With r2SCAN+SOC, we obtain for monoclinic ordered ZrTe<sub>0.5</sub>S<sub>1.5</sub> in C2/m (remark: The undoped crystal's own electrons and holes change the coefficient by 10 μV/K or more up to 10¹⁹ per cm³ at 300 K, up to 10²⁰ at 600 K and up to 10²⁰ at 900 K, and the second set's often at heavier doping and lower temperature too. Those values hang on the gap, and on giving electrons and holes the same relaxation time. r2SCAN usually makes a gap too narrow. HSE06 gives these bands a gap of 0.39 eV) a undoped Seebeck coefficient (best conducting, 300 K) of 231 μV/K, a undoped Seebeck coefficient (best conducting, 600 K) of 148 μV/K, a undoped Seebeck coefficient (best conducting, 900 K) of 109 μV/K, a undoped Seebeck coefficient (second, 600 K) of -21 μV/K and a undoped Seebeck coefficient (second, 900 K) of -40 μV/K.
With hybrid DFT (HSE06), we obtain for Sc4Ag2MgAl in R-3m (+2.25% uniaxial strain along [11-20]) a theoretical band gap of 0.00 eV.